DFT results

We ran r2SCAN on La3Pd3Au (C2/m) and found that its energy above hull is 41 meV/atom, its cohesive energy is 4.77 eV/atom, its states at Fermi level is 0.70 per eV per atom, its unenhanced Sommerfeld coefficient is 11.55 mJ/(mol K²), its density is 8.99 g/cm³ and its formation energy with spin-orbit coupling is -0.843 eV/atom.

When Pd12InGa3 (P4/mmm) is calculated with r2SCAN, the energy above hull is 56 meV/atom, the cohesive energy is 4.21 eV/atom, the states at Fermi level is 0.78 per eV per atom, the unenhanced Sommerfeld coefficient is 29.3 mJ/(mol K²) and the density is 11.08 g/cm³.

We ran r2SCAN on RbSmO2 (R-3m) and found that its vibrational entropy (50 K) is 13.2 J/(mol K), its vibrational entropy (100 K) is 38.8 J/(mol K), its vibrational entropy (200 K) is 83.6 J/(mol K), its vibrational entropy (298 K) is 117.2 J/(mol K), its vibrational entropy (600 K) is 182.4 J/(mol K) and its vibrational entropy (1000 K) is 232.4 J/(mol K).

When Cs2SrCd2Te4 (C2/m) is calculated with r2SCAN+rVV10, the isochoric heat capacity (50 K) is 143.1 J/(mol K), the isochoric heat capacity (100 K) is 196.2 J/(mol K), the isochoric heat capacity (200 K) is 216.9 J/(mol K), the isochoric heat capacity (298 K) is 220.5 J/(mol K), the isochoric heat capacity (600 K) is 223.2 J/(mol K) and the isochoric heat capacity (1000 K) is 224.1 J/(mol K).

We ran r2SCAN on Lu5Sn3O (P6_3/mcm) and found that its energy above hull is 26 meV/atom, its cohesive energy is 5.11 eV/atom, its states at Fermi level is 0.31 per eV per atom, its unenhanced Sommerfeld coefficient is 6.48 mJ/(mol K²), its density is 10.29 g/cm³ and its formation energy with spin-orbit coupling is -1.299 eV/atom.

We ran r2SCAN on Pd6Cu5Te (Immm) and found that its energy above hull is 23 meV/atom, its cohesive energy is 4.02 eV/atom, its states at Fermi level is 0.32 per eV per atom, its unenhanced Sommerfeld coefficient is 9.0 mJ/(mol K²), its density is 10.64 g/cm³ and its formation energy with spin-orbit coupling is -0.153 eV/atom.

We ran PET-OMAD-S (machine-learned potential) on Ti3N4 (titanium(IV) nitride) (C2/m) and found that its lowest optical phonon at the zone centre (negative if imaginary) is 163.9 cm⁻¹, its mean linear thermal expansion coefficient at 300 K is 8.836 10⁻⁶/K, its mean Grüneisen parameter at 300 K is 1.966, its heat capacity at constant pressure at 300 K is 126.42 J/(mol K) and its entropy at 298.15 K is 102.90 J/(mol K).

We ran r2SCAN on Y2RhGa6 (P-3m1) and found that its energy above hull is 102 meV/atom, its cohesive energy is 4.06 eV/atom, its states at Fermi level is 0.62 per eV per atom, its unenhanced Sommerfeld coefficient is 13.14 mJ/(mol K²) and its density is 7.07 g/cm³.

We ran r2SCAN on Y2PdAg3 (Pmm2) and found that its energy above hull is 86 meV/atom, its cohesive energy is 3.89 eV/atom, its states at Fermi level is 0.66 per eV per atom, its unenhanced Sommerfeld coefficient is 9.36 mJ/(mol K²) and its density is 7.79 g/cm³.

When MnCo2Al3 (P4/mmm) is calculated with r2SCAN, the isochoric heat capacity (50 K) is 11.4 J/(mol K), the isochoric heat capacity (100 K) is 54.6 J/(mol K), the isochoric heat capacity (200 K) is 109.8 J/(mol K), the isochoric heat capacity (298 K) is 129.0 J/(mol K), the isochoric heat capacity (600 K) is 144.0 J/(mol K) and the isochoric heat capacity (1000 K) is 147.6 J/(mol K).

When Sc2Co2Ge2C (C2/m) is calculated with r2SCAN, the energy above hull is 28 meV/atom, the cohesive energy is 5.26 eV/atom, the states at Fermi level is 0.54 per eV per atom, the unenhanced Sommerfeld coefficient is 8.89 mJ/(mol K²) and the density is 6.09 g/cm³.

We ran r2SCAN on Sr2BiScO6 (P21/c) and found that its isochoric heat capacity (50 K) is 39 J/(mol K), its isochoric heat capacity (100 K) is 99 J/(mol K), its isochoric heat capacity (200 K) is 172 J/(mol K), its isochoric heat capacity (298 K) is 205 J/(mol K), its isochoric heat capacity (600 K) is 236 J/(mol K) and its isochoric heat capacity (1000 K) is 245 J/(mol K).

We ran PBEsol+DMFT on CuW3 (Immm) (with the lattice vectors of TiW3) and found that its electronic heat capacity coefficient γ is 6.860 mJ/(mol K²).

When BaPtAs (I4_1md) is calculated with r2SCAN+rVV10, the energy above hull is 37 meV/atom, the cohesive energy is 4.91 eV/atom, the states at Fermi level is 0.50 per eV per atom, the unenhanced Sommerfeld coefficient is 3.54 mJ/(mol K²), the density is 8.99 g/cm³ and the formation energy with spin-orbit coupling is -1.083 eV/atom.

When BaCu2In5 (Immm) is calculated with r2SCAN, the energy above hull is 38 meV/atom, the cohesive energy is 3.03 eV/atom, the states at Fermi level is 0.32 per eV per atom, the unenhanced Sommerfeld coefficient is 6.08 mJ/(mol K²) and the density is 7.34 g/cm³.

We ran PBEsol+DMFT on BaIrRhO6 (P312) (under 8 GPa pressure) and found that its electronic heat capacity coefficient γ is 8.829 mJ/(mol K²).

We ran r2SCAN on La4Pd3Sn (Pmm2) and found that its energy above hull is 54 meV/atom, its cohesive energy is 4.74 eV/atom, its states at Fermi level is 0.67 per eV per atom, its unenhanced Sommerfeld coefficient is 12.64 mJ/(mol K²), its density is 7.52 g/cm³ and its formation energy with spin-orbit coupling is -0.826 eV/atom.

We ran r2SCAN on Sc2In4O9 (P-3c1) and found that its isochoric heat capacity (50 K) is 38 J/(mol K), its isochoric heat capacity (100 K) is 114 J/(mol K), its isochoric heat capacity (200 K) is 236 J/(mol K), its isochoric heat capacity (298 K) is 296 J/(mol K), its isochoric heat capacity (600 K) is 351 J/(mol K) and its isochoric heat capacity (1000 K) is 366 J/(mol K).

We ran r2SCAN+rVV10 on CsNpTiTe5 (Pmma) and found that its energy above hull is 0.0 meV/atom, its cohesive energy is 3.95 eV/atom, its states at Fermi level is 0.31 per eV per atom, its unenhanced Sommerfeld coefficient is 5.84 mJ/(mol K²), its density is 6.44 g/cm³ and its formation energy with spin-orbit coupling is -1.042 eV/atom.

We ran r2SCAN on Cu6MgOF11 (P1) and found that its energy above hull is 93 meV/atom, its cohesive energy is 3.88 eV/atom, its states at Fermi level is 0.41 per eV per atom, its unenhanced Sommerfeld coefficient is 18.4 mJ/(mol K²) and its density is 4.52 g/cm³.

When Sr4Ti3IrO12 (P4/m) is calculated with r2SCAN, the vibrational entropy (50 K) is 26 J/(mol K), the vibrational entropy (100 K) is 110 J/(mol K), the vibrational entropy (200 K) is 286 J/(mol K), the vibrational entropy (298 K) is 432 J/(mol K), the vibrational entropy (600 K) is 740 J/(mol K) and the vibrational entropy (1000 K) is 984 J/(mol K).

When Cd3SnSe4 (Pm-3m) is calculated with r2SCAN, the mean linear thermal expansion coefficient at 300 K is 20.19 10⁻⁶/K, the mean Grüneisen parameter at 300 K is 2.351, the heat capacity at constant pressure at 300 K is 204.56 J/(mol K) and the entropy at 298.15 K is 359.28 J/(mol K).

When NiSn with 3 of 10 Ni atoms replaced by Pt and 5 of 10 Sn atoms by Zn is calculated with r2SCAN (remark: it fails the test of stability), the volume change on forming from the elements is -5.99 %, the heat of formation is -0.2550 eV/atom and the energy above competing phases is 0.1273 eV/atom.

When Ta2Te3 (C2/m) is calculated with r2SCAN+rVV10, the energy above hull is 0.0 meV/atom, the cohesive energy is 5.26 eV/atom, the states at Fermi level is 0.32 per eV per atom, the unenhanced Sommerfeld coefficient is 3.75 mJ/(mol K²), the density is 9.34 g/cm³ and the formation energy with spin-orbit coupling is -0.418 eV/atom.